Calculated properties

r2SCAN0 gives ordered GeS₀.₅Te₀.₅ (space group Cm) (-0.5% (001) biaxial strain) a calculated smallest direct gap of 1.419 eV.

HSE06+D3(BJ) predicts that N₂Se₃O (space group Cc) has a calculated smallest direct gap of 2.433 eV.

HSE06 hybrid DFT predicts that ordered Ag₂Si₀.₅Ge₀.₅SeTe₂ (space group Cm) has a calculated smallest direct gap of 0.938 eV.

HSE06 hybrid DFT gives BiInO3 (space group Pna21) a calculated smallest direct gap of 4.299 eV.

HISS predicts that ordered Mg₀.₂Hg₀.₈Se₀.₂Te₀.₈ (space group Imm2) has a calculated smallest direct gap of 0.653 eV.

mTASK gives KNbO₃ (space group Amm2) (external pressure of 7.5 GPa) a calculated smallest direct gap of 3.730 eV.

DD-RSH-CAM predicts that AlBN₂ (space group Pmn2₁) (external pressure of 4 GPa) has a calculated smallest direct gap of 6.892 eV.

GGA-PBEsol predicts that Li₃NbTe₄ (space group P-43m) has a calculated smallest direct gap of 1.735 eV.